Calculated properties

crystal & space group & functional & ΔE_hull [meV/atom] & density ρ [g/cm^3] & SOC-corrected formation energy [eV per atom] \\
\hline
KTlMnBr4 & P21/m & r2SCAN+U+rVV10 & 45 & 4.42 & -1.321 \\